- FeAuSb4 [P2/m]: DFT (r2SCAN) elastic stiffness C46 6.8 GPa